First-principles data

H4 K2 Pd1 [No. 139], for T = 300 K; DFT (r2SCAN); a-axis lattice thermal conductivity 3.2 W m-1 K-1; phonon thermal conductivity along b 3.2 W m-1 K-1; phonon thermal conductivity parallel to c 2.9 W m-1 K-1